Computed values

Within r²SCAN+rVV10, cubic ZrMo<sub>2</sub>(111)/hexagonal MoS<sub>2</sub>(0001) is found to have a shortest distance across of 2.44 Å and an interface dipole of -1.54 eV.
Y<sub>2</sub>Pd<sub>2</sub>Sn intermetallic (Cmmm, orthorhombic) was studied in DFT-r2SCAN, where its formation energy equals -0.95 eV per atom.
Within DFT-r2SCAN, the scandium zinc aluminum germanide ScZnAlGe<sub>2</sub> (P3m1, trigonal) is found to have a colour CIELAB (L*) of 74, a colour CIELAB (a*) of 4, a colour CIELAB (b*) of -8 and a colour CIELAB (C*) of 8.
Cr<sub>9</sub>(PO<sub>4</sub>)<sub>8</sub> (P-1, triclinic) was studied in r²SCAN+U, where its nearest neighbours (P–O) equals 1.49 Å and its nearest neighbours (Cr–O) equals 1.86 Å.